Compound, Symmetry, Method, Conduction-band effective mass [m_0]
SrCuV2O7, Pnma, DFT (r2SCAN), 8.20